Computed values

TmOsB₂ [Pnma] by r2SCAN meta-GGA => unit cell volume (16 atoms) 193.0 Å³, volume per atom 12.06 Å³
Pt₇Pd [Fm-3m] by TM => unit cell volume (32 atoms) 479.5 Å³
CGeSi₃ [Imm2] by GFN1-xTB (tight binding) => unit cell volume (Z = 4) 344.9 Å³
beta-PbO [Pbcm] by DFT-LDA => conventional cell volume (8 atoms) 145.6 Å³
Ag₇In₆ [R-3m] by DFT (PBEsol) => volume of the unit cell (hexagonal axes, 39 atoms) 780.3 Å³
BaSrAl₂Ga₂O₈ [P-3] by r2SCAN+D4 => unit cell volume 195.0 Å³, number of formula units Z 1
TiNb₂C₂ [R-3m] by r2SCAN+rVV10 => conventional cell volume (hexagonal axes) 186.9 Å³, number of atoms in the cell 15, volume per atom 12.46 Å³
Na3HCl2 [P-3m1] by SevenNet-l3i5 (machine-learned potential) => conventional cell volume 124.5 Å³, number of formula units Z 1, volume per atom 20.75 Å³
ZnGa₂SiS₆ [Cc] by r2SCAN+rVV10 => cell volume V (40 atoms) 829.6 Å³, volume per atom 20.74 Å³
TmScRh₂Te₂ [I-42d] by r2SCAN+rVV10 => unit cell volume 507.1 Å³, number of atoms in the cell 24
lutetium tantalate [Pnna] by r2SCANh => unit cell volume 281.8 Å³, number of formula units Z 4
YPd₆Ge₄ [P-6m2] by r2SCAN meta-GGA => unit cell volume (11 atoms) 179.6 Å³
YAsTe [P4/nmm] by vdW-DF2 => unit-cell volume 167.9 Å³, number of atoms in the cell 6, volume per atom 27.98 Å³
Sc₂SeS₂ [Fddd] by r2SCAN+rVV10 => unit-cell volume 1761 Å³, number of formula units Z 16
TaNbMo2 [Pmmm] by PET-OMat-S (machine-learned potential) => cell volume V 67.66 Å³, number of formula units Z 1
Ca₃Sn₂GeTe₆ [P1] by PET-MAD-S 1.6 (machine-learned potential) => unit cell volume 384.8 Å³, number of atoms in the cell 12
Cu11Sb3 [Amm2] by r2SCAN meta-GGA => unit cell volume (Z = 2) 391.4 Å³, volume per atom 13.98 Å³
tantalum digermanide [I4/mmm] by DFT (PBEsol) => unit-cell volume (6 atoms) 95.32 Å³
Hf₃Zr₃PtPd [R3] by HSE06 hybrid DFT => cell volume (hexagonal axes) 480.5 Å³, number of formula units Z 3
In2GeS4 [I-4m2] by DFT (PBEsol) => cell volume 293.1 Å³, number of atoms in the cell 14
LaPd₃Ge [Cmcm] by r2SCAN meta-GGA => unit-cell volume 385.8 Å³, number of formula units Z 4, volume per atom 19.29 Å³
InGaAs₂ [Pmn2₁] by PET-OMat-S (machine-learned potential) => cell volume 213.2 Å³, number of formula units Z 2, volume per atom 26.66 Å³
Y2Sb [Pnma] by DFT (PBEsol) => unit cell volume 329.4 Å³, number of atoms in the cell 12
Cs₃Rb₅S₄ [Pm] by PET-OMAD-S (machine-learned potential) => unit-cell volume (12 atoms) 432.9 Å³
Na₂CoMnO₄ [P2/c] by PBE+U => conventional cell volume (Z = 2) 170.6 Å³
CoPd₄ [I4/mmm] by r2SCAN meta-GGA => unit-cell volume (Z = 2) 142.3 Å³
In₄GaAs₂Sb₃ [Cm] by DFT (PBEsol) => cell volume (20 atoms) 615.0 Å³, volume per atom 30.75 Å³
MgSn2S2Se [I4/mmm] by r2SCAN meta-GGA => unit cell volume (Z = 2) 287.0 Å³
PtIn2SnO6 [R3] by HSE06 hybrid DFT => conventional cell volume (hexagonal axes, 30 atoms) 381.3 Å³, volume per atom 12.71 Å³
ScHfCoIr [F-43m] by r2SCAN meta-GGA => cell volume 264.2 Å³, number of atoms in the cell 16
elpasolite Cs₂NaLaI₆ by DFT (PBE) => volume of the unit cell 2020 Å³, number of formula units Z 4
NaTl-type NaIn by DFT-LDA => volume of the unit cell (Z = 8) 370.0 Å³